Computed values

When K2NaAu2 [P42/mnm] is calculated with r2SCAN, the electron-phonon resistivity at 300 K is 47 uOhm cm.

When Mg₃PdGa₁₂ [P4/mmm] is calculated with r2SCAN, the spectral width of the hyperbolic regime is 0.00 eV and the average interband dielectric loss factor ε″ over the 800–2500 nm band is 97.

We ran PBEsol on KBC [P6₃/mmc] and found that its C44 is 50.29 GPa, its Hill-averaged Poisson ratio is 0.180, its vL (polycrystal) is 9.264 km/s, its transverse sound velocity vt of the polycrystalline aggregate is 5.786 km/s and its elastic-constant Debye temperature TD is 845.5 K.

When ScPt2Zn3 [P6/mmm] (+0.5% biaxial strain in the (0001) plane) is calculated with r2SCAN, the minimum optical phonon frequency ω_min at the Γ point (imaginary modes negative) is 47.14 1/cm.

When a ZnTiO₃(0001) (R3̄)/Sb₂Te₃(0001) (R3̄m) stack is calculated with r2SCAN+rVV10 with HSE06 band edges, the hole barrier from ZnTiO₃ into Sb₂Te₃ is -1.59 eV and the electron barrier from Sb₂Te₃ into ZnTiO₃ is 2.96 eV.

When a sulfur vacancy defect neighboring a molybdenum atom occupying a tungsten lattice site in tungstenite (WS₂) [P6₃/mmc] is calculated with HSE06, the association energy (energy cost of separating the pair) for Mo(W)× + Vac(S)× → (Mo(W)–Vac(S))× is 0.00 eV and the association energy (energy cost of separating the pair) for Mo(W)× + Vac(S)′ → (Mo(W)–Vac(S))′ is 0.22 eV.

When Cu₃(OH)₂F₄ [P2₁/c] (at a temperature of 300 K) is calculated with r2SCAN, the median free path of the heat carriers is 16 nm, the median phonon group velocity (heat-carrying modes) is 2.4 km/s and the median relaxation time of heat-carrying phonons is 5.6 ps.

When HfTi6Sn [Amm2] is calculated with r2SCAN, the net spin moment is 0.6 μB per atom.

When RbTaSCl₄ [C2] ((010)-plane biaxial strain: +1%) is calculated with PBEsol (remark: without LO-TO splitting), the highest phonon wavenumber at q = 0 (without LO–TO splitting) is 462 1/cm.

When In₃Al₁₃S₂₁ [Cm] is calculated with r2SCAN, the C46 is 1.7 GPa.

When Sr2ZnMoO6 [C2/m] is calculated with r2SCAN+SOC, the valence-band spin splitting Δv is 0.00 meV, the valence-band spin-splitting coefficient α is 0.00 eV Å, the conduction band spin-splitting energy is 0.00 meV and the spin-splitting strength α in the conduction band is 0.00 eV Å.

When Sr₃Au₆Sn₅ [Pmmn] is calculated with r2SCAN, the theoretical Eg (with SOC) is 0.00 eV.

When Ba₂SeO₅ [I4mm] is calculated with diffusion Monte Carlo on cohesion (with LDA's fixed nodes), the diffusion Monte Carlo cohesive energy is 4.58 eV/atom.

We ran HSE06 on a nickel atom occupying a gallium lattice site in monoclinic Ga₂O₃ (lattice site 4i, frac. coords [0.34, 0, 0.19]) and found that its emission bandwidth at 300 K for electron capture by a center of charge 0 is 0.72 eV.

When LaZnAsN [P6₃mc] is calculated with r2SCAN, the resistivity × MFP, worst axis is 22.6 ×10⁻¹⁶ Ω m² and the current spin polarisation P is -14 %.

We ran r2SCAN+rVV10 on Rb₂NaAgBr₄ [Imma] and found that its theoretical Eg is 3.1 eV.